RbK2BiBr6 in R3 by r2SCAN+rVV10 shifted to the HSE06 gap -> refractive index at long wavelengths 1.82, electronic permittivity 3.31, refractive index at 589 nm 1.88, birefringence at long wavelengths 0.004, birefringence at 589 nm 0.004, Abbe number 17
interface between BeAu and AlGaN2(000-1) by r²SCAN -> interface energy -0.48 J/m²
vanadium manganese germanide V7Mn8Ge in Pm-3m, double counting: fixed, bands: pbesol, kelvin: 600 by PBEsol+DMFT at 600 K with a fixed double counting -> magnetic ions' share of the states at the poorer edge of the gap by DMFT, taken as 0 if there is no gap or a wide band sets it 0.00 %, mean lasting moment of the Mn atoms by DMFT 0.34 μB
cesium copper bromide CsCuBr3 in I4/mmm, +2.4% strain applied along the [001] axis by PBEsol -> computed smallest direct gap 0.222 eV
NbC(100)–1L-Sb2Te3 interface by r2SCAN+rVV10 with HSE06 band edges (remark: the sheet didn't stay whole; this method failed a lab check: a barrier's change between two contacts, against spectra) -> electron barrier -0.356 eV, hole barrier 1.09 eV
strontium tantalum titanium oxide Sr3Ta2TiO9 in P-3m1, -0.8% strain applied along the [11-20] axis by r²SCAN -> computed band gap 0.00 eV
Ni5SnF12 in I41md by r2SCAN+U -> density 4.80 g/cm³, energy above competing phases 78 meV/atom
ω-Zr by r²SCAN -> electron phonon coupling lambda 0.56, three lowest branches share of lambda 40 %, superconducting temperature 1.9 K, superconducting temperature anisotropic 2.1 K, superconducting temperature by McMillan's formula 2.1 K, superconducting temperature by Allen and Dynes formula 2.1 K [experimental value: superconducting temperature 0.65 K (ω, magnetic); Zr (P63/mmc): electron–phonon coupling constant 0.41 (empirical value)]